First-principles data

Al₂S₂Te (I4₁md) by full matrix elements in PBEsol, on HSE06's bands => full-matrix-element hole mobility 3 cm²/(V s)
chalcopyrite copper gallium ditelluride (I4̄2d), carriers: holes by full matrix elements in PBEsol, on HSE06's bands => full-matrix-element hole mobility 520 cm²/(V s)